formula & symmetry & method & Drude plasma energy ħΩ_p [eV] & Fermi velocity vF (rms) [×10⁵ m/s] & bulk resistivity × electron mean free path [×10⁻¹⁶ Ω m²] & smallest intraband plasma frequency [eV] & maximum plasma frequency [eV] & product of bulk resistivity and mean free path (ρ0λ) along the optimal axis [×10⁻¹⁶ Ω m²] \\
\hline
Pd2AgBi2 & Immm & r2SCAN & 5.15 & 7.20 & 14.2 & 4.23 & 6.40 & 9.82 \\